r2SCAN run on Co5Ni6Pt (space group Cmmm) finished: energy above hull = 22 meV/atom, cohesive energy = 4.80 eV/atom, states at Fermi level = 0.71 per eV per atom, unenhanced Sommerfeld coefficient = 19.9 mJ/(mol K²), density = 10.51 g/cm³, formation energy with spin-orbit coupling = -0.029 eV/atom